Calculated properties

AgCuAl2Te4 [I-4, no. 82], V_Cu defect, optimal growth conditions for forming the defect; r2SCAN+rVV10 with HSE06 band edges; formation energy ΔEf with the Fermi level at the center of the bandgap: -0.49 eV
HfGe2O6 [C2/c], interstitial H, in the growth that favours it most; r2SCAN with HSE06 band edges; formation energy ΔEf with the Fermi level at the center of the bandgap: 0.29 eV
BiCdS2Br [C2/m, no. 12], Br_S defect, 4i site at (0.08, 0, 0.76), under the growth conditions most favorable for the defect; r2SCAN with HSE06 band edges; formation energy ΔEf with the Fermi level at the center of the bandgap: 0.04 eV
ZrGe2O6 [C2/c], F on O's site, site 8f at 0.13 0.49 0.95, in the growth that favours it most; r2SCAN with HSE06 band edges (remark: further charges may be stable); formation energy ΔEf with the Fermi level at the center of the bandgap: 0.29 eV
BaMg5As4 [P-3m1, no. 164], Se_As defect, 2d site at (1/3, 2/3, 0.85), at the chemical potential limit minimizing the defect formation energy; r2SCAN with HSE06 band edges; formation energy ΔEf with the Fermi level at the center of the bandgap: -0.14 eV
SrMg2N2 [P-3m1, no. 164], C_N defect, optimal growth conditions for forming the defect; r2SCAN with HSE06 band edges; formation energy ΔEf with the Fermi level at the center of the bandgap: 2.89 eV
K2Si2O5 [Cc, no. 9], V_K defect, 4a site, fractional coordinates 0.16, 0.22, 0.6, growth limit where the defect forms most readily; r2SCAN with HSE06 band edges (remark: further charges may be stable); formation energy ΔEf with the Fermi level at the center of the bandgap: 0.11 eV
YWB4 [Pbam, no. 55], V_Y defect, optimal growth conditions for forming the defect; r2SCAN with HSE06 band edges (remark: further charges may be stable); formation energy ΔEf with the Fermi level at the center of the bandgap: 4.09 eV